an optimally tuned hybrid with spin-orbit coupling run on rhombohedral ZnScGaO₄ [R3m, No. 160] finished: calculated bandgap energy = 5.0 eV
r2SCAN+rVV10 run on KPdPaSe3 [Cmcm] finished: m*_h,a = 0.68 m0, c-axis hole effective mass = 3.2 m0
r2SCAN+rVV10 run on Tl3Cr2USe6 [C2/m] finished: Fermi-level DOS including spin-orbit effects = 0.36 per eV per atom
r2SCAN+U run on orthorhombic YCrO₃ finished: Y-projected mean phonon frequency = 185 1/cm, Cr-projected mean phonon frequency = 328 1/cm, O-projected mean phonon frequency = 446 1/cm
HSE06 hybrid DFT run on Mn2NbV3O12 [P1] finished: calculated bandgap energy = 2.4 eV
r2SCAN meta-GGA run on orthorhombic TaPd₅Pt₆ [Immm, No. 71] finished: Fermi-level DOS including spin-orbit effects = 1.06 per eV per atom
r2SCAN meta-GGA run on tetragonal CaLaCo₄P₄ [P4/mmm, No. 123] finished: ΔE_f = -0.9 eV/atom
r2SCAN+rVV10 run on columbite CaNb₂O₆ (110)/monoclinic La₂Si₂O₇ (011) stack finished: work of interfacial separation = 1.23 J/m^2, shortest distance across the interface = 1.95 Å, interfacial dipole shift = 2.05 eV